Computed values

| crystal | space group | system | theory | result |
|---|---|---|---|---|
| Cs2SnSe3 | C2/m | at 300 K | r2SCAN+rVV10 | cubic anharmonicity of the forces at classical thermal amplitudes as a percentage of the harmonic term 23; percentage of the inverse lifetime of heat-carrying phonons due to four-phonon collisions 31; percentage contribution of tunneling to thermal conductivity 30 |
| La2FeIr4Sn3 | P-4m2 | - | PBEsol | magnetization M 0.27 Bohr magnetons per atom |
| rhombohedral GeRh3Y2 | R-3m | - | HSE06 | mean density of states in a window of roughly ±0.2 eV centred on EF 0.447 states/eV per atom |
| monoclinic C20H28Cl2O4 | P2_1/c | - | rVV10 | mass density 1.380 g/cc; average nearest-neighbor distance 1.196 Å; length of lattice vector b 13.79 Å; lattice constant c 11.21 Å; ∠(a, c) of the conventional cell 112.0 degrees; d_avg (Cl site to first-shell neighbours) 1.751 Å |
| TeS2O8 | C2/m | - | r2SCAN+rVV10 | E_hull 100 meV atom⁻¹; cohesive energy of the solid 3.99 eV/atom; mass density 3.63 g/cc; energy of formation including the spin-orbit interaction -1.128 eV/atom |
| hexagonal Au2InSn2 | P6_3/mmc | - | PET-OMAD-S (machine-learned potential) | cell volume per atom 23.3 Å3/atom |
| monoclinic BaCl3S3Sr2Tl3 | Cm | +1% biaxial strain in the (001) plane | r2SCAN | lowest q = 0 optical phonon frequency ν_opt (minus sign if imaginary) 40.94 1/cm; average high-frequency dielectric constant 4.128; n∞ (orientational average) 2.032 |
| triclinic C16H14O2S | P-1 | - | r2SCAN+rVV10 | electric field gradient Vzz at S -19.7 ×10²¹ V/m²; ηQ(S) 0.22; magnitude of the S quadrupole coupling constant 33.0 MHz; maximum sulfur nuclear quadrupole resonance (NQR) frequency 16.6 MHz |